Co2IrAl3 in P-3m1 / MACE-MPA-0 (machine-learned potential) / volume of the conventional unit cell (6 atoms): 74.55 Å³ / volume per atom: 12.42 Å³
orthorhombic K₂Cu₂ZrTe₄ in Fmm2, no. 42 / r2SCAN+rVV10 / volume of the conventional unit cell (36 atoms): 1040 Å³ / volume per atom: 28.90 Å³
orthorhombic Ti₃BO in Pmn2₁, no. 31 / DFT (PBEsol) / volume of the conventional unit cell (40 atoms): 455.2 Å³
tetragonal CaRu₄Sn₆ in I4̄2m, no. 121 / PET-OMAD-S (machine-learned potential) / volume of the conventional unit cell (22 atoms): 457.3 Å³ / volume per atom: 20.79 Å³
rhombohedral cesium hexafluoroantimonate in R3̄, no. 148 / DFT (PBE) / volume of the conventional unit cell (hexagonal axes, Z = 3): 495.1 Å³ / volume per atom: 20.63 Å³
β-BiI in C2/m / PET-MAD-S 1.6+D3(BJ) (machine-learned potential) / volume of the conventional unit cell (16 atoms): 650.5 Å³
orthorhombic Ni₄PtO₆ in Fddd, no. 70 / r2SCAN+U / volume of the conventional unit cell: 895.0 Å³ / number of atoms in the cell: 88
monoclinic Ni₂MnTe₆ in C2/m, no. 12 / r2SCAN+rVV10 / volume of the conventional unit cell: 447.1 Å³ / number of formula units Z: 2